{"compound": "Er2 Ga1 Rh3", "space_group": "R-3m, #166", "method": "r2SCAN", "remark": "4f moments left out", "total spin moment per formula unit [μB]": 0.00}
{"compound": "Ir1 Sb2", "space_group": "P2_1/c, #14", "method": "r2SCAN", "net magnetic moment [μB/formula unit]": 0.00}
{"compound": "Ho2 O2 Sb1", "space_group": "I4/mmm, #139", "method": "PBEsol", "remark": "other calculations of this phase find no net moment", "magnetic moment per formula unit [μB]": 7.80}
{"compound": "Ag1 Pt5 Sc6", "space_group": "Immm, #71", "method": "r2SCAN", "magnetic moment [μB per formula unit]": 0.00}
{"compound": "Br8 Na3 Tl3 V1", "space_group": "R-3m, #166", "method": "r2SCAN+U+rVV10", "net magnetic moment [μB per formula unit]": 3.0}
{"compound": "Cs2CuAgCrTe4", "space_group": "Cm", "method": "r2SCAN", "remark": "another spin order may be lower", "magnetic moment per formula unit [μB]": 2.77}
{"compound": "Li4 O4 Pu1", "space_group": "C2/m, #12", "method": "r2SCAN+U", "M_tot [μB per formula unit]": 0.00}
{"compound": "gamma-MnO(OH)", "space_group": "P2_1/c, #14", "method": "r2SCAN+U", "net magnetic moment [μB per formula unit]": 0.00}
{"compound": "rhombohedral BiFeO3", "space_group": "R3c", "method": "PBE0", "total spin moment [μB/formula unit]": 0.00}
{"compound": "Cr3 Li4 Nb2 O16 V3", "space_group": "Cm, #8", "method": "r2SCAN+U", "total magnetic moment [μB/formula unit]": 0.00}
{"compound": "MoSi2-type FeAl2", "method": "r2SCAN", "magnetic moment [μB per formula unit]": 0.00}
{"compound": "Gd4 Mg1 Rh1", "space_group": "F-43m, #216", "method": "r2SCAN", "total spin moment per formula unit [μB]": 3.74}
{"compound": "Nb2 O6 Sr1", "space_group": "P6_3/mcm, #193", "method": "r2SCAN", "magnetic moment [μB per formula unit]": 0.00}
{"compound": "Ni4SiGeO8", "space_group": "F-43m", "method": "PBE", "remark": "doubtful; another spin order may be lower", "total magnetic moment [μB per formula unit]": 8.00}
{"compound": "B1 Ir2 Y1", "space_group": "P6_222, #180", "method": "PBE", "magnetic moment [μB/formula unit]": 0.00}
{"compound": "Ca3 Mo1 O6", "space_group": "R-3, #148", "method": "r2SCAN", "total magnetic moment per formula unit [μB]": 0.00}